Simulation summary

hafnium germanate (#88) by revPBE => cell volume V 260.2 Å³, number of atoms in the cell 24, volume per atom 10.84 Å³
LaPt2Ga2 (#129) by HSEsol => cell volume V (10 atoms) 188.9 Å³, volume per atom 18.89 Å³